Simulation summary

Within r²SCAN+rVV10, mercuric selenide (HgSe) in Pnma is found to have a shortest Hg–Se bond length of 2.57 angstrom.
Within r2SCAN meta-GGA, VFe2Pd6 in Fmmm is found to have a shortest Fe–Pd bond length of 2.62 angstrom and a shortest V–Pd bond length of 2.64 angstrom.
Within r2SCAN meta-GGA, Sr3Au2Zn in Pnma is found to have a shortest Au–Zn bond length of 2.63 angstrom and a shortest Sr–Zn bond length of 3.21 angstrom.
the Y-Mn-Ir compound Y3MnIr8 in R3m was studied in r2SCAN meta-GGA, where its Ir–Ir nearest-neighbor distance equals 2.62 angstrom, its shortest Mn–Ir bond length equals 2.98 angstrom and its shortest Y–Ir bond length equals 3.01 angstrom.
Na2CdUS4 (sodium cadmium uranium sulfide) in P2/m was studied in r2SCAN meta-GGA, where its shortest U–S bond length equals 2.68 angstrom, its shortest Cd–S bond length equals 2.74 angstrom and its shortest Na–S bond length equals 2.83 angstrom.
Within r2SCAN meta-GGA, silver zinc phosphate (AgZnPO4) in P2_1 is found to have a shortest P–O bond length of 1.54 angstrom, a shortest Zn–O bond length of 1.93 angstrom and a shortest Ag–O bond length of 2.34 angstrom.
Within r2SCAN meta-GGA, EuRh3C (europium rhodium carbide) in Pm-3m is found to have a shortest Rh–C bond length of 2.09 angstrom and a shortest Eu–Rh bond length of 2.96 angstrom.
the Zr-Zn-Ga compound Zr6ZnGa in P4/mmm was studied in r2SCAN meta-GGA, where its shortest Zr–Ga bond length equals 3.07 angstrom, its shortest Zr–Zn bond length equals 3.07 angstrom and its Zr–Zr nearest-neighbor distance equals 3.07 angstrom.
Within r2SCAN meta-GGA, the Ni-Rh-Cu compound NiRh4Cu in P4/mmm is found to have a shortest Ni–Rh bond length of 2.60 angstrom and a shortest Rh–Cu bond length of 2.62 angstrom.
the Sc-Cu-Al compound Sc2Cu5Al5 in Pmmm was studied in r2SCAN meta-GGA, where its shortest Cu–Al bond length equals 2.44 angstrom, its Cu–Cu nearest-neighbor distance equals 2.47 angstrom and its shortest Sc–Cu bond length equals 2.90 angstrom.
Within r2SCAN meta-GGA, CsKMoO4 (cesium potassium molybdenum oxide) in P2_1/m is found to have a shortest Mo–O bond length of 1.76 angstrom, a shortest K–O bond length of 2.66 angstrom and a shortest Cs–O bond length of 3.04 angstrom.
Pd2PtCu9 in P4/mmm was studied in r2SCAN meta-GGA, where its Cu–Cu nearest-neighbor distance equals 2.59 angstrom, its shortest Pd–Cu bond length equals 2.60 angstrom and its shortest Pt–Cu bond length equals 2.60 angstrom.